Computed values

Formula & Symmetry & Method & Remark & Result \\
\hline
tetragonal NiSi$_{3}$P$_{4}$ & I$\bar{4}$2m & HSE06+SOC & - & thermopower of the undoped material at 600 K assuming DOS-proportional scattering 200 uV/K; thermopower of the undoped material at 900 K assuming DOS-proportional scattering 32 uV/K \\
tetragonal ZnCd$_{4}$O$_{5}$ & I4 & r²SCAN+SOC & The undoped crystal's own electrons and holes change the coefficient by 10 μV/K or more up to 10¹⁹ per cm³ at 300 K, up to 10²⁰ at 600 K and up to 10²⁰ at 900 K, and the second set's often at heavier doping and lower temperature too. Those values, of which some even have their sign reversed, hang on the gap, and on giving electrons and holes the same relaxation time. r2SCAN usually makes a gap too narrow. HSE06 gives these bands a gap of 1.05 eV & thermopower of the undoped material at room temperature assuming DOS-proportional scattering -288 uV/K; thermopower of the undoped material at 600 K assuming DOS-proportional scattering -138 uV/K; thermopower of the undoped material at 900 K assuming DOS-proportional scattering -100 uV/K \\
monoclinic Bi$_{2}$Ba$_{2}$O$_{2}$S$_{3}$ & C2/m & r²SCAN+SOC & - & thermopower of the undoped material at 900 K assuming DOS-proportional scattering 56 uV/K \\
hexagonal AgCaAs & P$\bar{6}$2m & HSE06+SOC & - & thermopower of the undoped material at room temperature assuming DOS-proportional scattering -60 uV/K; thermopower of the undoped material at 600 K assuming DOS-proportional scattering -64 uV/K; thermopower of the undoped material at 900 K assuming DOS-proportional scattering -55 uV/K \\
orthorhombic Ba$_3$ThSe$_7$ & Imm2 & r²SCAN+SOC & The undoped crystal's own electrons and holes change the coefficient by 10 μV/K or more up to 10¹⁹ per cm³ at 900 K, and the second set's often at heavier doping and lower temperature too. Those values hang on the gap, and on giving electrons and holes the same relaxation time. r2SCAN usually makes a gap too narrow. HSE06 gives these bands a gap of 1.72 eV & thermopower of the undoped material at 600 K assuming DOS-proportional scattering -977 uV/K; thermopower of the undoped material at 900 K assuming DOS-proportional scattering -720 uV/K \\
tetragonal Al$_2$BiAs & I$\bar{4}$2d & r²SCAN+SOC & The undoped crystal's own electrons and holes change the coefficient by 10 μV/K or more up to 10¹⁸ per cm³ at 900 K, and the second set's often at heavier doping and lower temperature too. Those values hang on the gap, and on giving electrons and holes the same relaxation time. r2SCAN usually makes a gap too narrow. HSE06 gives these bands a gap of 1.08 eV & thermopower of the undoped material at 600 K assuming DOS-proportional scattering -570 uV/K; thermopower of the undoped material at 900 K assuming DOS-proportional scattering -323 uV/K \\
monoclinic NbCuO$_{3}$ & P2$_{1}$/c & r²SCAN+SOC & The undoped crystal's own electrons and holes change the coefficient by 10 μV/K or more up to 10¹⁸ per cm³ at 600 K and up to 10²⁰ at 900 K, and the second set's often at heavier doping and lower temperature too. Those values, of which some even have their sign reversed, hang on the gap, and on giving electrons and holes the same relaxation time. r2SCAN usually makes a gap too narrow. HSE06 gives these bands a gap of 1.80 eV & thermopower of the undoped material at 600 K assuming DOS-proportional scattering -681 uV/K; thermopower of the undoped material at 900 K assuming DOS-proportional scattering -474 uV/K \\